ZrMo2O8 [C2/c], uniaxial ε_[100] = +2%, ε⊥ = 0 by PBEsol -> strain energy Es 2.966 meV per atom, stress along the uniaxial loading direction (positive for tension) 3.610 GPa
GaAl3N4 [C2/m], (001) plane strained biaxially by -3% by MS2 -> strain energy Es 30.03 meV per atom, average in-plane normal stress (+ tensile, − compressive) -19.34 GPa
Cu3AsSe4 [I-42m], ε_[001] = +0.8%, uniaxial by HSE06 -> strain energy Es 0.202 meV per atom, stress along the uniaxial loading direction (positive for tension) 0.375 GPa
4H-SiC, +3% (10-10) biaxial strain, out-of-plane dimension fixed by OFR2 -> strain energy Es 30.18 meV per atom, average in-plane normal stress (+ tensile, − compressive) 15.08 GPa
Cu3Au-type PtCu3, (001) plane strained biaxially by +1.2% by SevenNet-0 (machine-learned potential) -> strain energy Es 1.672 meV per atom, average in-plane normal stress (+ tensile, − compressive) 1.674 GPa
ScGaN2 [R-3m], ε_[0001] = -2%, uniaxial by TM -> strain energy Es 5.482 meV per atom, stress along the uniaxial loading direction (positive for tension) -7.912 GPa
ZnCd2Se3 [P3m1], ε_[0001] = -3%, uniaxial by PBEsol+U -> strain energy Es 5.259 meV per atom, stress along the uniaxial loading direction (positive for tension) -2.076 GPa
InGaAl2N4 [P-42m], (001) plane strained biaxially by +1% by PBEsol+D3(BJ) -> strain energy Es 1.409 meV per atom, average in-plane normal stress (+ tensile, − compressive) 2.110 GPa
MgHgZn2Te4 [Amm2], (010) plane strained biaxially by +2% by PBEsol -> strain energy Es 5.793 meV per atom, average in-plane normal stress (+ tensile, − compressive) 1.552 GPa
AlSb [F-43m], uniaxial ε_[111] = -3%, ε⊥ = 0 by PET-OMat-S (machine-learned potential) -> strain energy Es 8.559 meV per atom, stress along the uniaxial loading direction (positive for tension) -3.086 GPa
BaCd2P2 [P-3m1], +1.5% biaxial strain in the (11-20) plane by PBEsol -> strain energy Es 3.881 meV per atom, average in-plane normal stress (+ tensile, − compressive) 1.728 GPa
Ta2Se [P4/nmm], (001) plane strained biaxially by -2% by HSE06+D3(BJ) (remark: doubtful) -> strain energy Es 19.50 meV per atom
MgIr2Ga [P4/mmm], +0.75% biaxial strain in the (100) plane by PET-OMAD-S (machine-learned potential) -> strain energy Es 1.723 meV per atom, average in-plane normal stress (+ tensile, − compressive) 2.594 GPa
Li2TlPO4 [I-42m], -0.5% uniaxial strain along [100] by LDA+SOC -> strain energy Es 0.050 meV per atom, stress along the uniaxial loading direction (positive for tension) -0.274 GPa
CH3F2NOS [P-1], +2% (100) biaxial strain, out-of-plane dimension fixed by rVV10 -> strain energy Es 0.670 meV per atom, average in-plane normal stress (+ tensile, − compressive) 0.446 GPa
SrSbBiO6 [P312], ε_[11-20] = -1.5%, uniaxial by PBEsol -> strain energy Es 1.374 meV per atom, stress along the uniaxial loading direction (positive for tension) -1.889 GPa